Simulation summary

Task: estimate the r2SCAN result for Ga7P3Bi2Sb2 [No. 160].
Answer: lowest zone-centre optic mode frequency (negative when imaginary) 25.60 1/cm

Task: estimate the r2SCAN+rVV10 with HSE06 band edges result for a nitrogen substitutional on selenium in ordered MgTe0.25Se0.75 [No. 160] (3a site at (0, 0, 0.06)).
Answer: (0/-1) CTL above the VBM 0.14 eV and (0/-1) CTL below the CBM 2.31 eV

Q: What does WC give for Co3Fe [No. 187]?
A: The density of states within about 0.2 eV of the Fermi energy is 1.168 states/eV per atom, the Fermi-surface average of vF is 2.505 10⁵ m/s, the spin polarisation near the Fermi level is -28.72 % and the maximum site-projected spin moment is 2.123 Bohr magnetons.

Q: What does r2SCAN give for Sc2TiO5 [Cmc21] (at 600 K)?
A: The lattice contribution to the thermal conductivity along a within one grain of size 100 nm is 4.0 W/m-K, the phonon thermal conductivity in the b direction inside one 100 nm grain is 3.2 W/m-K and the lattice contribution to the thermal conductivity along c within one grain of size 100 nm is 3.6 W/m-K.

Task: estimate the PET-OMat-S (machine-learned potential) result for PtLa2Ba [No. 166].
Answer: formation energy per atom -0.56 eV per atom

Task: estimate the HSE06 result for β-thallium tellurite.
Answer: calculated direct gap Eg^dir 3.12 eV

Q: What does PBEsol give for TiNiSb [P4/nmm]?
A: The compression modulus is 137 GPa.

Task: estimate the r2SCAN result for Co3GeN [No. 63].
Answer: DOS spin polarization at EF 89 %